Simulation summary

In3Ag3Ba in Pmmn was studied in r2SCAN, where its states at the Fermi level equals 0.36 per eV per atom.
Within r2SCAN+SOC, RuCr2Sr6O12 in P-1 is found to have a spin magnetisation of 0.08 T.